First-principles data

## PdFe in C2/m
PET-OMat-S (machine-learned potential) results
unit-cell volume (Z = 4): 102.0 Å³

## AgRu in P6̄m2, No. 187
PET-OMat-S (machine-learned potential) results
unit-cell volume: 31.24 Å³
number of atoms in the cell: 2

## NbTi₄N₅ in Immm, No. 71
PET-OMAD-S (machine-learned potential) results
unit-cell volume (20 atoms): 190.8 Å³

## delafossite LaCuO2 in R-3m
r2SCAN+rVV10 results
unit-cell volume (hexagonal axes): 215.0 Å³
number of atoms in the cell: 12
volume per atom: 17.92 Å³

## LaGe in Cmcm, No. 63
HSE06 results
unit-cell volume: 215.4 Å³
number of atoms in the cell: 8

## L12 Fe₃Ge
TPSS results
unit-cell volume: 46.96 Å³
number of atoms in the cell: 4
volume per atom: 11.74 Å³

## Mg₃Si₄H₄Br₆ in P3̄m1, No. 164
r2SCAN results
unit-cell volume: 394.1 Å³
number of atoms in the cell: 17

## NbYO₄ in F4̄3m, No. 216
SevenNet-0+D3(BJ) (machine-learned potential) results
unit-cell volume (Z = 4): 794.7 Å³

## Mn₃Si in Pm3̄n, No. 223
r2SCAN results
unit-cell volume (Z = 2): 101.9 Å³

## face-centered cubic Sr
HSE06 results
unit-cell volume (4 atoms): 228.4 Å³
volume per atom: 57.09 Å³

## BaB2ZrO6 in R-3
PBEsol results
unit-cell volume (hexagonal axes): 389.4 Å³
number of atoms in the cell: 30

## InNbHf₂ in Cmcm, No. 63
PET-OMat-S (machine-learned potential) results
unit-cell volume: 333.7 Å³
number of atoms in the cell: 16

## Ru₃B₂ in P6₃/mmc, No. 194
r2SCAN results
unit-cell volume: 108.0 Å³
number of formula units Z: 2

## HgBe5S3Se3 in P3m1
r2SCAN results
unit-cell volume: 209.8 Å³
number of formula units Z: 1

## Sn₅Si₂C in P3m1, No. 156
PBEsol results
unit-cell volume: 206.3 Å³
number of atoms in the cell: 8

## PtRh₂LaB in P4/mmm, No. 123
HSE06 results
unit-cell volume (Z = 1): 78.39 Å³

## TiHfSc₂N₄ in P2/m, No. 10
r2SCAN results
unit-cell volume: 87.36 Å³
number of formula units Z: 1

## ScYS₃ in Pnma, No. 62
r2SCAN+rVV10 results
unit-cell volume: 421.2 Å³
number of formula units Z: 4

## Zn₃Au₄Ti in P4/mmm, No. 123
r2SCAN results
unit-cell volume (Z = 1): 128.0 Å³

## BaFr₂P₂O₆ in R3̄m, No. 166
r2SCAN results
unit-cell volume (hexagonal axes, 33 atoms): 645.5 Å³

## IrCa₂H₅ in I4mm, No. 107
vdW-DF-C09 results
unit-cell volume (16 atoms): 182.4 Å³

## CuNaTe in P4/nmm, No. 129
HSE06 results
unit-cell volume (Z = 2): 137.8 Å³

## Al₃PSbAs in Cm, No. 8
r2SCAN results
unit-cell volume: 577.6 Å³
number of formula units Z: 4

## Mo8IrRuPt4Ni2 in Imm2
PBEsol results
unit-cell volume: 459.0 Å³
number of atoms in the cell: 32

## fluorite-type PtGa2 in Fm-3m
PET-OMat-S (machine-learned potential) results
unit-cell volume: 218.2 Å³
number of formula units Z: 4

## MoW₂S₉ in P3̄m1, No. 164
AM05 results
unit-cell volume: 300.8 Å³
number of atoms in the cell: 12

## GaSr₆As₅ in P6₃/mcm, No. 193
PBEsol results
unit-cell volume: 795.7 Å³
number of formula units Z: 2

## MgPtSn in P42/mmc
r2SCAN results
unit-cell volume (Z = 2): 125.3 Å³

## UIn₂SrCl₈ in Pmmm, No. 47
r2SCAN+rVV10 results
unit-cell volume: 342.7 Å³
number of formula units Z: 1

## Pu₂ScTl₃S₆ in C2/m, No. 12
r2SCAN+rVV10 results
unit-cell volume (24 atoms): 613.2 Å³

## MoCr₂O₆ in Pbcn, No. 60
r2SCAN results
unit-cell volume (Z = 4): 368.6 Å³
volume per atom: 10.24 Å³

## PdIr in P4/mmm, No. 123
PBE results
unit-cell volume (Z = 1): 29.56 Å³